First-principles data

| crystal | space group | method | number of 3d electrons per titanium atom in filled states | barycentre of the filled part of the Ti 3d band referenced to the Fermi energy [eV] |
|---|---|---|---|---|
| MgTi2 | #139 | r²SCAN | 3.0 | -1.40 |